Calculated properties

Within HSE06+D3(BJ), ordered Hf<sub>0.5</sub>Zr<sub>0.5</sub>Se<sub>0.5</sub>Te<sub>1.5</sub> [Cm] is found to have a computed E<sub>g</sub> of 0.00 eV.

Within HSE06, RuCoCsF<sub>6</sub> [P-1] is found to have a computed E<sub>g</sub> of 2.50 eV.

Within r²SCAN, TaAc<sub>2</sub>LiO<sub>6</sub> [P2<sub>1</sub>/c] is found to have a computed E<sub>g</sub> of 4.64 eV.

PbCa<sub>2</sub>Br<sub>6</sub> [C2/m] was studied in HSE06, where its computed E<sub>g</sub> equals 4.29 eV.

Within HSE06, AlMg<sub>2</sub>TlTe<sub>4</sub> [I-42m] is found to have a computed E<sub>g</sub> of 1.63 eV.

NiK<sub>2</sub>O<sub>2</sub> [I4/mmm] was studied in HSE06, where its computed E<sub>g</sub> equals 4.00 eV.

Within r²SCAN, Pd5CdAs [P4/mmm] is found to have a computed E<sub>g</sub> of 0.00 eV.

Within DD-RSH-CAM, ZrMo2O8 [Pmn21] (-2% uniaxial strain along [001]) is found to have a computed E<sub>g</sub> of 6.38 eV.

Li₂Ti₃Pd₂AgInAl₂ [Imm2] was studied in B3LYP, where its computed E<sub>g</sub> equals 1.17 eV.

IrRhCo<sub>6</sub> [P-6m2] was studied in r²SCAN, where its computed E<sub>g</sub> equals 0.00 eV.

Within r²SCAN, PdIr<sub>2</sub> [P-3m1] is found to have a computed E<sub>g</sub> of 0.00 eV.

YCrO4 [I41/amd] was studied in r²SCAN0, where its computed E<sub>g</sub> equals 3.34 eV.

Au<sub>4</sub>ZrSc<sub>3</sub> [R-3m] was studied in r²SCAN, where its computed E<sub>g</sub> equals 0.00 eV.

Within HSE06+D3, CS<sub>2</sub> (carbon bisulfide) [R-3m] is found to have a computed E<sub>g</sub> of 4.16 eV.

InTl<sub>3</sub>Ca<sub>2</sub>N [P3m1] was studied in r²SCAN+rVV10, where its computed E<sub>g</sub> equals 0.00 eV.

Within HSE06+D3(BJ), ordered In<sub>0.5</sub>Ga<sub>0.5</sub>S<sub>0.25</sub>Te<sub>0.75</sub> [P3m1] (+3% biaxial strain in (0001), no Poisson relaxation) is found to have a computed E<sub>g</sub> of 0.62 eV.